DFT results

Q: What does DFT (r2SCAN) give for MgCdZnTe₃ (space group No. 44)?
A: The unit cell volume is 389.6 Å³ and the number of atoms in the cell is 12.

Task: estimate the DFT (PBEsol) result for LiLa₂FeO₆ (space group No. 148) (remark: not the ground state).
Answer: unit cell volume (hexagonal axes, 30 atoms) 329.4 Å³ and volume per atom 10.98 Å³

Q: What does r²SCAN+rVV10 give for tetraarsenic pentasulfide (As₄S₅) (space group No. 11)?
A: The unit cell volume (18 atoms) is 453.1 Å³ and the volume per atom is 25.17 Å³.

Q: What does r²SCAN+SOC give for Zr3RuLiZn (space group I4/mmm)?
A: The unit cell volume is 433.0 Å³ and the number of formula units Z is 4.

Q: What does PET-MAD-S 1.6+D3(BJ) (machine-learned potential) give for ZrTi₃S₈ (space group No. 12)?
A: The unit cell volume is 491.0 Å³ and the number of atoms in the cell is 24.

Q: What does DFT (PBE) give for HfZrSnO6 (space group P3m1)?
A: The unit cell volume (Z = 1) is 100.2 Å³.

Task: estimate the DFT (PBEsol) result for Cd₄SSe₂Te (space group No. 115).
Answer: unit cell volume 227.7 Å³ and number of formula units Z 1

Task: estimate the DFT (PBEsol) result for InB₄P₅ (space group No. 8).
Answer: unit cell volume (Z = 2) 272.2 Å³ and volume per atom 13.61 Å³

Q: What does r²SCAN+rVV10 give for LiScHf3Te4Se4 (space group P3m1)?
A: The unit cell volume is 352.9 Å³ and the number of formula units Z is 1.

Task: estimate the DFT (PBEsol) result for Pd4GeSi (space group P-6m2).
Answer: unit cell volume 85.38 Å³ and number of formula units Z 1

Q: What does DFT (PBEsol) give for Nb2CN (space group R-3m)?
A: The unit cell volume (hexagonal axes) is 129.9 Å³ and the number of atoms in the cell is 12.

Task: estimate the DFT (PBEsol) result for bcc lanthanum metal.
Answer: unit cell volume 69.91 Å³, number of atoms in the cell 2 and volume per atom 34.95 Å³

Task: estimate the r²SCAN+U result for inverse spinel nickel(II) aluminate (space group No. 74).
Answer: unit cell volume (Z = 4) 264.9 Å³

Task: estimate the MS2 result for dolomite calcium magnesium dicarbonate.
Answer: unit cell volume (hexagonal axes, 30 atoms) 320.1 Å³

Q: What does DFT (r2SCAN) give for lutetium orthoaluminate (LuAlO₃) (space group No. 140)?
A: The unit cell volume (20 atoms) is 196.0 Å³.

Task: estimate the DFT (r2SCAN) result for Heusler Rh₂CuSn.
Answer: unit cell volume 233.0 Å³, number of atoms in the cell 16 and volume per atom 14.56 Å³

Q: What does DFT (PBE) give for InSc₅N₆ (space group No. 155)?
A: The unit cell volume (hexagonal axes, 36 atoms) is 498.0 Å³.

Task: estimate the GAM result for Mg₄Ag₂Au₄InHg (space group No. 10).
Answer: unit cell volume (12 atoms) 236.3 Å³

Task: estimate the r²SCAN+rVV10 result for Cs3Ce2ScS6 (space group C2/m).
Answer: unit cell volume 707.0 Å³ and number of formula units Z 2

Task: estimate the r²SCAN+rVV10 result for K2HgSiS4 (space group C2).
Answer: unit cell volume 402.4 Å³ and number of formula units Z 2

Q: What does PET-OMat-S (machine-learned potential) give for SnHfO4 (space group Cmmm)?
A: The unit cell volume is 152.2 Å³, the number of atoms in the cell is 12 and the volume per atom is 12.68 Å³.

Task: estimate the PBE+D3(BJ) result for NbMoSe4 (space group P21/m).
Answer: unit cell volume 247.1 Å³, number of formula units Z 2 and volume per atom 20.59 Å³

Q: What does PET-MAD-S 1.6 (machine-learned potential) give for Ta₂Au (space group No. 129)?
A: The unit cell volume (Z = 2) is 106.1 Å³.

Q: What does DFT (r2SCAN) give for Mg₂Hf₂SnO₈ (space group No. 12)?
A: The unit cell volume is 326.4 Å³ and the number of atoms in the cell is 26.

Task: estimate the PBEsol+U result for SrMnF₆ (space group No. 166).
Answer: unit cell volume (hexagonal axes, Z = 3) 296.2 Å³

Task: estimate the DFT (PBEsol) result for Hf2RuRh (space group Fm-3m).
Answer: unit cell volume (Z = 4) 266.8 Å³

Task: estimate the SCAN result for SiGe (space group No. 187).
Answer: unit cell volume 170.8 Å³ and number of formula units Z 4

Task: estimate the DFT (r2SCAN) result for YTcRhB₂ (space group No. 43).
Answer: unit cell volume (40 atoms) 580.0 Å³

Task: estimate the PBE+U result for GdNb₆Sn₅ (space group No. 166).
Answer: unit cell volume (hexagonal axes, 72 atoms) 1534 Å³

Task: estimate the r²SCAN+SOC result for BaRh2 (space group Fd-3m).
Answer: unit cell volume 485.7 Å³ and number of atoms in the cell 24

Q: What does GFN1-xTB (tight binding) give for HfSi₃C₄ (space group No. 156)?
A: The unit cell volume is 100.4 Å³ and the number of atoms in the cell is 8.

Task: estimate the DFT (PBE) result for Be4SiN4 (space group Pmma).
Answer: unit cell volume (Z = 2) 134.5 Å³ and volume per atom 7.470 Å³